Simulation summary

| compound | symmetry | theory | intensity reflection coefficient at 450 nm [%] | intensity reflection coefficient at 550 nm [%] | intensity reflection coefficient at 633 nm [%] | intensity reflection coefficient at 650 nm [%] |
|---|---|---|---|---|---|---|
| EuCo$_2$Ga$_3$ | Cmcm | DFT-r2SCAN | 47 | 52 | 52 | 52 |
| Ti$_4$MnIr | P4/mmm | DFT-r2SCAN | 52 | 59 | 57 | 57 |
| Zr$_2$Au$_6$Zn | C2/m | DFT-r2SCAN | 50 | 51 | 49 | 48 |
| Ba$_2$Au$_5$In$_3$ | P$\bar{4}$m2 | DFT-r2SCAN | 54 | 58 | 66 | 66 |
| CaLa2PdIn3Ge2 | Amm2 | DFT-r2SCAN | 50 | 55 | 55 | 56 |
| Y$_2$Cu$_4$Ga$_3$Si | P$\bar{4}$m2 | DFT-r2SCAN | 49 | 49 | 60 | 61 |
| Cu$_4$Al | I4/m | DFT-r2SCAN | 42 | 70 | 92 | 92 |
| Y$_2$Zn$_2$Sn | Cmmm | DFT-r2SCAN | 48 | 50 | 53 | 53 |
| BaPd$_2$In$_2$ | I4/mmm | DFT-r2SCAN | 27 | 68 | 74 | 74 |
| Ni2SbTe2 | P63/mmc | r2SCAN+rVV10 | 58 | 56 | 59 | 59 |
| CaAgAu | Pnma | DFT-r2SCAN | 61 | 64 | 62 | 61 |
| Tl$_8$Pb | I4/mmm | DFT-r2SCAN | 76 | 72 | 74 | 74 |